BaB2S4 (P4/nbm) by DFT (r2SCAN) → calculated band gap 2.66 eV
quartz-type germania by DFT-LDA → calculated band gap 3.53 eV; vs experiment: band gap 6.6 eV (hexagonal, quartz type)
Na2LiAs (P6_3/mmc) by hybrid DFT (HSE06) → calculated band gap 1.14 eV
Ca3Cu2S2F4 (I4/mmm) by optB86b-vdW → calculated band gap 1.79 eV